{"compound": "Y2SnSe4", "space_group": "Cmcm", "method": "r2SCAN+rVV10", "dE_g/dP [meV/GPa]": -59.6, "calculated hydrostatic deformation potential of the gap (dE_g/dlnV) [eV]": 3.23, "calculated volume deformation potential of the minimum direct band gap [eV]": 3.97, "incompressibility K [GPa]": 54.1}
{"compound": "W2MoTe2Se4", "space_group": "P-6m2", "method": "r2SCAN+rVV10", "dE_g/dP [meV/GPa]": 15.7, "calculated hydrostatic deformation potential of the gap (dE_g/dlnV) [eV]": -0.52, "calculated volume deformation potential of the minimum direct band gap [eV]": -1.63, "incompressibility K [GPa]": 33.5}
{"compound": "triclinic Li12 Mo5 O17", "space_group": "P-1, no. 2", "method": "r2SCAN+U", "dE_g/dP [meV/GPa]": -26.8, "calculated hydrostatic deformation potential of the gap (dE_g/dlnV) [eV]": 2.67, "calculated volume deformation potential of the minimum direct band gap [eV]": 2.66, "logarithmic derivative of the magnetic moment with respect to volume": 0.41, "incompressibility K [GPa]": 99.6}
{"compound": "triclinic Br1 Mo1 Te4", "space_group": "P-1, no. 2", "method": "r2SCAN+rVV10", "dE_g/dP [meV/GPa]": -70.9, "calculated hydrostatic deformation potential of the gap (dE_g/dlnV) [eV]": 1.50, "calculated volume deformation potential of the minimum direct band gap [eV]": 0.71, "incompressibility K [GPa]": 21.1}
{"compound": "BaSrCaMgSi2O8", "space_group": "P3m1", "method": "r2SCAN meta-GGA", "dE_g/dP [meV/GPa]": 59.6, "calculated hydrostatic deformation potential of the gap (dE_g/dlnV) [eV]": -6.68, "calculated volume deformation potential of the minimum direct band gap [eV]": -5.79, "incompressibility K [GPa]": 112}
{"compound": "alpha-Bi2Mo3O12", "method": "r2SCAN meta-GGA", "dE_g/dP [meV/GPa]": -99.9, "calculated hydrostatic deformation potential of the gap (dE_g/dlnV) [eV]": 5.02, "calculated volume deformation potential of the minimum direct band gap [eV]": 4.52, "incompressibility K [GPa]": 50.3}
{"compound": "monoclinic Bi2 Ca1 O4", "space_group": "C2/m, no. 12", "method": "r2SCAN meta-GGA", "dE_g/dP [meV/GPa]": -29.9, "calculated hydrostatic deformation potential of the gap (dE_g/dlnV) [eV]": 1.38, "incompressibility K [GPa]": 46.2}
{"compound": "C22H34MnN6O12", "space_group": "P-1", "method": "r2SCAN+rVV10", "dE_g/dP [meV/GPa]": -206, "calculated hydrostatic deformation potential of the gap (dE_g/dlnV) [eV]": 4.26, "calculated volume deformation potential of the minimum direct band gap [eV]": 4.30, "logarithmic derivative of the magnetic moment with respect to volume": -0.01, "incompressibility K [GPa]": 20.6}
{"compound": "CaAgCuF6", "space_group": "P-31c", "method": "r2SCAN meta-GGA", "dE_g/dP [meV/GPa]": -28.4, "calculated hydrostatic deformation potential of the gap (dE_g/dlnV) [eV]": 1.37, "calculated volume deformation potential of the minimum direct band gap [eV]": 1.37, "logarithmic derivative of the magnetic moment with respect to volume": 0.55, "incompressibility K [GPa]": 48.1}
{"compound": "triclinic B2 O6 Sr1 V1", "space_group": "P-1, no. 2", "method": "r2SCAN+U", "dE_g/dP [meV/GPa]": -5.6, "calculated hydrostatic deformation potential of the gap (dE_g/dlnV) [eV]": 0.61, "calculated volume deformation potential of the minimum direct band gap [eV]": 0.50, "logarithmic derivative of the magnetic moment with respect to volume": 0.32, "incompressibility K [GPa]": 109}
{"compound": "triclinic C12H15ClN2OS", "space_group": "P-1, no. 2", "method": "r2SCAN+rVV10", "dE_g/dP [meV/GPa]": -109, "calculated hydrostatic deformation potential of the gap (dE_g/dlnV) [eV]": 1.21, "calculated volume deformation potential of the minimum direct band gap [eV]": 1.28, "incompressibility K [GPa]": 11.1}
{"compound": "La2Hf2O5S2", "space_group": "I4/mmm", "method": "r2SCAN meta-GGA", "dE_g/dP [meV/GPa]": -16.8, "calculated hydrostatic deformation potential of the gap (dE_g/dlnV) [eV]": 2.18, "calculated volume deformation potential of the minimum direct band gap [eV]": 2.17, "incompressibility K [GPa]": 130}